- HfIn4Ir5 [P4/mmm]: PET-OMat-S (machine-learned potential) unit cell volume (10 atoms) 173.3 Å³
- Li5Fe4CoAs5 [P4/n]: r²SCAN unit cell volume 465.9 Å³, number of atoms in the cell 30